Calculated properties

## In3VO7 [Cmcm]
HSE06 results
optical dielectric constant: 5.46
refractive index (RI): 2.34
Δn: 0.379
below-bandgap Fresnel reflectance: 0.160
α_el: 18.8 Å³ per formula unit

## cubic TiC(100)/orthorhombic CaTiO3(001) junction
r²SCAN+rVV10 results
remark: this method failed a lab check: work of separation
work of separation: 1.41 J/m^2

## y-Y2Si2O7, substitutional Mg impurity at the Y site (Mg_Y)
r²SCAN with HSE06 band edges results
remark: further charges may be stable
number of unpaired electrons in the 0 charge state: 1
number of unpaired electrons in the -1 charge state: 0.00

## BiMgVO5 [P21/c], p-type conduction
r²SCAN + spin-orbit coupling results
thermoelectric power (TEP) at 300 K with doping of 1e+18 per cubic centimetre: 760 uV/K
thermoelectric power (TEP) at 300 K with doping of 1e+19 per cubic centimetre: 562 uV/K
thermoelectric power (TEP) at 300 K with doping of 1e+20 per cubic centimetre: 364 uV/K
thermoelectric power (TEP) at 300 K with doping of 1e+21 per cubic centimetre: 167 uV/K

## Na3Ca2PaS6 [C2/m]
r2SCAN results
r2SCAN gap without SOC: 2.40 eV

## Mg2Zn2As3 [C2/m]
r²SCAN + spin-orbit coupling results
valence-band spin splitting Δ_v: 0.00 meV
k-linear spin-splitting coefficient of the valence band: 0.00 eV Å
CB spin splitting: 0.00 meV
conduction band spin splitting parameter α_c: 0.00 eV Å

## Ti5Mn7 [P-3m1]
r²SCAN, from the optical spectrum results
intraband plasma frequency: 2.78 eV

## C14H12Cl2N2O [P-1]
r²SCAN+rVV10 results
formation enthalpy: -0.09 eV atom⁻¹

## amorphous Ti38Zr28Y21Lu13 oxide
r²SCAN+rVV10 results
remark: a learned potential made the glass
mass per unit volume: 5.49 g/cm3

## wurtzite GaN
r2SCAN results
m_e* (DOS): 0.19 mₑ
CB effective density of states at 300 K: 2e+18 cm^-3
energy separation between the two lowest conduction bands: 2.39 eV
hole effective mass: 1.5 mₑ
m_dh*: 2.4 mₑ
effective density of states for holes at T = 300 K: 9.6e+19 cm^-3
experimental value: hole mass 0.8 m_e (wurtzite, approximate)

## LaNb2Co9 [R-3m]
r2SCAN results
formation enthalpy: 0.04 eV atom⁻¹

## YLu3Sb2S2 [Cm]
SevenNet-0 (machine-learned potential) results
Hill shear modulus: 26.52 GPa
modulus of elasticity (Hill average): 71.28 GPa
isotropic Poisson ratio (VRH): 0.344
polycrystalline longitudinal sound velocity: 3.736 km/s
speed of sound (shear waves, polycrystal): 1.823 km/s
Θ_D (elastic): 211.4 K

## LaPdAuSi2 [I-4m2]
r2SCAN results
elastic constant C11: 193 GPa
elastic constant C12: 65.8 GPa
elastic constant C13: 101 GPa
elastic constant C33: 200 GPa
elastic constant C44: 73.9 GPa
elastic constant C66: 45.5 GPa

## ZrNiZn4 [Pmma]
r2SCAN results
EFG V_zz (Zr): -2.14 ×10²¹ V/m²
EFG asymmetry (Zr): 0.63
magnitude of e²qQ/h at the Zr site: 9.09 MHz
highest nuclear quadrupole resonance frequency of zirconium: 2.56 MHz
EFG V_zz (Ni): 3.82 ×10²¹ V/m²
EFG asymmetry (Ni): 0.54

## ZrTi2O6 [P1]
r2SCAN results
refractive index with the optical electric field at polar angle 89° from the z-axis and azimuthal angle −90° from the x-axis: 2.310
refractive index with the optical electric field at polar angle 9° from the z-axis and azimuthal angle 8° from the x-axis: 2.471
refractive index with the optical electric field at polar angle 81° from the z-axis and azimuthal angle 180° from the x-axis: 2.506

## CsNaGa2Sb7As [Pmn21], temperature: 300
Boltzmann equation in PET-MAD, on a structure that the potential relaxed and DFT didn't results
Tr(κ_L)/3 at 300 K (BTE, ML interatomic potential): 0.74 W/(m·K)
largest eigenvalue of the κ_l tensor at 300 K (MLIP + BTE): 1.54 W/(m·K)
κ_L along the lowest-κ direction at 300 K (MLIP, BTE): 0.33 W/(m·K)
ratio of κ_L along the most conductive direction to that along the least conductive at 300 K (Boltzmann transport, ML interatomic potential): 4.68
average lattice thermal conductivity without isotope scattering at 300 K from the Boltzmann transport equation with a machine-learned interatomic potential: 0.74 W/(m·K)
average phonon linewidth as a percentage of frequency at 300 K from a BTE calculation with a machine learning potential (MLP): 2.43 %